Calculated properties

Calculations on a Ba$_3$W$_2$O$_9$(11$\bar{2}$3)/rhombohedral LaAlO$_3$(11$\bar{2}$0) junction with r²SCAN+rVV10 yield a work of separation of 1.25 J/m2, a shortest distance across the interface of 1.85 Å and an interfacial dipole of -0.84 eV.